1. Ba7Bi2SbO2 (I4/mmm): r²SCAN+rVV10 reflectivity for light of wavelength 450 nm 32 %, reflectivity for light of wavelength 550 nm 33 %, reflectivity for light of wavelength 633 nm 29 %, reflectivity for light of wavelength 650 nm 29 %
2. MgV4Ru5 (P4/mmm): DFT (r2SCAN) reflectivity for light of wavelength 450 nm 64 %, reflectivity for light of wavelength 550 nm 63 %, reflectivity for light of wavelength 633 nm 62 %, reflectivity for light of wavelength 650 nm 62 %
3. WCoP2 (tungsten cobalt phosphide) (P6_3/mmc): DFT (r2SCAN) reflectivity for light of wavelength 450 nm 48 %, reflectivity for light of wavelength 550 nm 45 %, reflectivity for light of wavelength 633 nm 49 %, reflectivity for light of wavelength 650 nm 49 %
4. Y2CmN3 (P-3m1): DFT (r2SCAN) reflectivity for light of wavelength 450 nm 25 %, reflectivity for light of wavelength 550 nm 26 %, reflectivity for light of wavelength 633 nm 27 %, reflectivity for light of wavelength 650 nm 27 %
5. Ti-Ir-Pd compound Ti8IrPd3 (P4/mmm): DFT (r2SCAN) reflectivity for light of wavelength 450 nm 56 %, reflectivity for light of wavelength 550 nm 61 %, reflectivity for light of wavelength 633 nm 60 %, reflectivity for light of wavelength 650 nm 60 %
6. SbAs3 (R3m): r²SCAN+rVV10 reflectivity for light of wavelength 450 nm 61 %, reflectivity for light of wavelength 550 nm 58 %, reflectivity for light of wavelength 633 nm 58 %, reflectivity for light of wavelength 650 nm 58 %
7. ordered ZrGe0.5Si0.5 (P2_1/m): DFT (r2SCAN) reflectivity for light of wavelength 450 nm 46 %, reflectivity for light of wavelength 550 nm 48 %, reflectivity for light of wavelength 633 nm 49 %, reflectivity for light of wavelength 650 nm 50 %
8. TaNb2 (I4/mmm): DFT (r2SCAN) reflectivity for light of wavelength 450 nm 52 %, reflectivity for light of wavelength 550 nm 48 %, reflectivity for light of wavelength 633 nm 50 %, reflectivity for light of wavelength 650 nm 52 %
9. Ti-Au-Sn compound Ti2AuSn (P4/mmm): DFT (r2SCAN) reflectivity for light of wavelength 450 nm 45 %, reflectivity for light of wavelength 550 nm 49 %, reflectivity for light of wavelength 633 nm 49 %, reflectivity for light of wavelength 650 nm 49 %
10. Y-Pt compound YPt8 (I4/mmm): DFT (r2SCAN) reflectivity for light of wavelength 450 nm 54 %, reflectivity for light of wavelength 550 nm 61 %, reflectivity for light of wavelength 633 nm 68 %, reflectivity for light of wavelength 650 nm 68 %
11. Ca-La-Zn compound Ca2LaZn2 (Cmcm): DFT (r2SCAN) reflectivity for light of wavelength 450 nm 51 %, reflectivity for light of wavelength 550 nm 63 %, reflectivity for light of wavelength 633 nm 63 %, reflectivity for light of wavelength 650 nm 63 %
12. Pd8Pt2In (C2/m): DFT (r2SCAN) reflectivity for light of wavelength 450 nm 64 %, reflectivity for light of wavelength 550 nm 68 %, reflectivity for light of wavelength 633 nm 72 %, reflectivity for light of wavelength 650 nm 72 %
13. Mg-Hf compound MgHf (R-3m): DFT (r2SCAN) reflectivity for light of wavelength 450 nm 61 %, reflectivity for light of wavelength 550 nm 64 %, reflectivity for light of wavelength 633 nm 57 %, reflectivity for light of wavelength 650 nm 57 %
14. Nb2IrB2 (niobium iridium boride) (Immm): DFT (r2SCAN) reflectivity for light of wavelength 450 nm 52 %, reflectivity for light of wavelength 550 nm 55 %, reflectivity for light of wavelength 633 nm 57 %, reflectivity for light of wavelength 650 nm 57 %
15. La2RhAg2 (C2/m): DFT (r2SCAN) reflectivity for light of wavelength 450 nm 49 %, reflectivity for light of wavelength 550 nm 47 %, reflectivity for light of wavelength 633 nm 50 %, reflectivity for light of wavelength 650 nm 51 %
16. Sr3Al2Si3 (strontium aluminum silicide) (Cmcm): DFT (r2SCAN) reflectivity for light of wavelength 450 nm 41 %, reflectivity for light of wavelength 550 nm 43 %, reflectivity for light of wavelength 633 nm 41 %, reflectivity for light of wavelength 650 nm 41 %
17. Sc-Hf-Al compound Sc5HfAl4 (P4/mmm): DFT (r2SCAN) reflectivity for light of wavelength 450 nm 54 %, reflectivity for light of wavelength 550 nm 56 %, reflectivity for light of wavelength 633 nm 57 %, reflectivity for light of wavelength 650 nm 57 %
18. Li-Au compound LiAu2 (Cmcm): DFT (r2SCAN) reflectivity for light of wavelength 450 nm 54 %, reflectivity for light of wavelength 550 nm 71 %, reflectivity for light of wavelength 633 nm 71 %, reflectivity for light of wavelength 650 nm 71 %
19. Mg-Sn-Bi compound Mg2SnBi (P1): r²SCAN+rVV10 reflectivity for light of wavelength 450 nm 57 %, reflectivity for light of wavelength 550 nm 53 %, reflectivity for light of wavelength 633 nm 52 %, reflectivity for light of wavelength 650 nm 52 %
20. InSn2Te4 (I-42d): r²SCAN+rVV10 reflectivity for light of wavelength 450 nm 48 %, reflectivity for light of wavelength 550 nm 37 %, reflectivity for light of wavelength 633 nm 45 %, reflectivity for light of wavelength 650 nm 46 %
21. La-Au-Ga-Al compound La2AuGaAl6 (P4mm): DFT (r2SCAN) reflectivity for light of wavelength 450 nm 56 %, reflectivity for light of wavelength 550 nm 59 %, reflectivity for light of wavelength 633 nm 62 %, reflectivity for light of wavelength 650 nm 61 %
22. Ca-Au-Ga compound Ca2Au5Ga2 (P4/mmm): DFT (r2SCAN) reflectivity for light of wavelength 450 nm 64 %, reflectivity for light of wavelength 550 nm 68 %, reflectivity for light of wavelength 633 nm 72 %, reflectivity for light of wavelength 650 nm 72 %
23. Ir-Cu-Ga-Al compound IrCuGaAl (Cmme): DFT (r2SCAN) reflectivity for light of wavelength 450 nm 49 %, reflectivity for light of wavelength 550 nm 49 %, reflectivity for light of wavelength 633 nm 55 %, reflectivity for light of wavelength 650 nm 56 %
24. Pd2V3TeS6 (P-62m): DFT (r2SCAN) reflectivity for light of wavelength 450 nm 42 %, reflectivity for light of wavelength 550 nm 47 %, reflectivity for light of wavelength 633 nm 47 %, reflectivity for light of wavelength 650 nm 46 %
25. BaFeAsO (P4/nmm): DFT (r2SCAN) reflectivity for light of wavelength 450 nm 28 %, reflectivity for light of wavelength 550 nm 20 %, reflectivity for light of wavelength 633 nm 23 %, reflectivity for light of wavelength 650 nm 24 %
26. Pd-Cu compound Pd5Cu3 (Fmmm): DFT (r2SCAN) reflectivity for light of wavelength 450 nm 59 %, reflectivity for light of wavelength 550 nm 65 %, reflectivity for light of wavelength 633 nm 68 %, reflectivity for light of wavelength 650 nm 68 %
27. SrYMg6 (Amm2): DFT (r2SCAN) reflectivity for light of wavelength 450 nm 60 %, reflectivity for light of wavelength 550 nm 68 %, reflectivity for light of wavelength 633 nm 73 %, reflectivity for light of wavelength 650 nm 73 %
28. Y-Nb-Ir compound Y2NbIr3 (P6_3/mmc): DFT (r2SCAN) reflectivity for light of wavelength 450 nm 52 %, reflectivity for light of wavelength 550 nm 52 %, reflectivity for light of wavelength 633 nm 55 %, reflectivity for light of wavelength 650 nm 55 %
29. Ba-Ag-Al compound Ba3Ag9Al2 (Immm): DFT (r2SCAN) reflectivity for light of wavelength 450 nm 57 %, reflectivity for light of wavelength 550 nm 61 %, reflectivity for light of wavelength 633 nm 63 %, reflectivity for light of wavelength 650 nm 64 %
30. Ca-Sn compound CaSn4 (Imma): DFT (r2SCAN) reflectivity for light of wavelength 450 nm 75 %, reflectivity for light of wavelength 550 nm 76 %, reflectivity for light of wavelength 633 nm 77 %, reflectivity for light of wavelength 650 nm 76 %
31. La2Au3Al (Fmmm): DFT (r2SCAN) reflectivity for light of wavelength 450 nm 46 %, reflectivity for light of wavelength 550 nm 57 %, reflectivity for light of wavelength 633 nm 63 %, reflectivity for light of wavelength 650 nm 64 %
32. Ti-Ta-W-Mo compound Ti4Ta2WMo2 (P-1): DFT (r2SCAN) reflectivity for light of wavelength 450 nm 50 %, reflectivity for light of wavelength 550 nm 52 %, reflectivity for light of wavelength 633 nm 59 %, reflectivity for light of wavelength 650 nm 60 %